A silicon substitutional on oxygen (Si_{O}) (6-fold site) in tetragonal perovskite monostrontium ruthenate in I4/mcm (1 in 24) was studied in DFT-HSE06, where its substitution energy equals 5.49 eV.